C<sub>26</sub>H<sub>12</sub>F<sub>6</sub>P<sub>2</sub>S<sub>4</sub> (P-1)
functional: PET-MAD-S 1.6+D3(BJ) (machine-learned potential)
remark: without LO-TO splitting
ω<sub>max</sub>(Γ): 3208 cm^-1

BaPd (Cmcm)
functional: r²SCAN
ħω_max: 15 meV

Br<sub>2</sub>Cs<sub>2</sub>I<sub>4</sub>Tc (C2/m)
functional: r2SCAN+rVV10
EFG V<sub>zz</sub> (Cs): 1.38 ×10²¹ V/m²
Cs quadrupolar asymmetry parameter η<sub>Q</sub>: 0.22
Cs NQCC (absolute value): 0.114 MHz
frequency of the uppermost Cs NQR line: 0.024 MHz
EFG V<sub>zz</sub> (Tc): -3.72 ×10²¹ V/m²
Tc quadrupolar asymmetry parameter η<sub>Q</sub>: 0.17

AgCs<sub>3</sub>La<sub>4</sub>Te<sub>8</sub> (R3m)
functional: r²SCAN
mass density: 4.92 g/cm^3
E<sub>compound</sub> − E<sub>competing</sub> phases: 24 meV atom⁻¹
cohesive energy of the solid: 4.04 eV per atom

AuCuGa (Ama2)
functional: r²SCAN
ε<sub>1</sub> at 633 nm: -14
imaginary permittivity ε″ at 633 nm: 17

AlCu<sub>3</sub>Ga<sub>4</sub>N<sub>4</sub>V<sub>12</sub> (P1)
functional: r²SCAN
B<sub>0</sub>: 220 GPa

B<sub>4</sub>Mn<sub>2</sub>Mo(130) (Immm)
functional: r²SCAN
surface energy: 2.35 J m-2

AgLa<sub>3</sub>S<sub>7</sub>Si (P6<sub>3</sub>)
functional: r²SCAN
single-crystal elastic constant C11: 110 GPa
single-crystal elastic constant C12: 38.2 GPa
single-crystal elastic constant C13: 47.2 GPa
single-crystal elastic constant C33: 117 GPa
single-crystal elastic constant C44: 33.3 GPa

triclinic TiCu2KCl8 (P-1, no. 2)
functional: r2SCAN+U+rVV10
convex hull distance ΔE<sub>hull</sub>: 46 meV atom⁻¹
mass density: 2.81 g/cm^3

O<sub>6</sub>Sc<sub>3</sub>V (R-3)
functional: PBEsol+U
static dielectric constant ε<sub>0</sub>: 15.2

SeTe<sub>2</sub> (P6<sub>3</sub>mc), chlorine atom occupying a selenium lattice site, at the chemical potential limit most favorable to the defect
functional: r2SCAN+rVV10 with HSE06 band edges
defect formation energy at mid-gap: 0.12 eV

Bi<sub>4</sub>O<sub>11</sub>SrTa<sub>2</sub>Te (Pmc2<sub>1</sub>), gap: HSE06, wavelength: 248, period: 100, width: 30, height: 150
functional: r2SCAN with the gap of HSE06, with independent particles
film RI at 248 nm: 2.72
248 nm k value of the film: 1.45

I4/mmm Ca2ZnN2(001) on Pmn21 Ag3PSe4(110)
functional: r2SCAN+rVV10 with HSE06 band edges
valence band discontinuity ΔE<sub>v</sub> (positive if higher in Ca<sub>2</sub>ZnN<sub>2</sub>): 0.69 eV
conduction band discontinuity ΔE<sub>c</sub> (positive if higher in Ca<sub>2</sub>ZnN<sub>2</sub>): 0.97 eV

Hf4C3S (P63/mmc)
functional: r²SCAN
d<sub>NN</sub>(Hf–C): 2.23 Å
d<sub>NN</sub>(Hf–S): 2.67 Å

Sn<sub>2</sub>Te<sub>3</sub>(0001) (R-3m)
functional: r²SCAN
vacuum work function: 4.93 eV

GaNbNi (F-43m), evaluated at temperature T = 300 K
functional: r²SCAN
frequency below which phonons contribute 50% of κ<sub>L</sub>: 115 cm^-1
frequency below which phonons contribute 90% of κ<sub>L</sub>: 205 cm^-1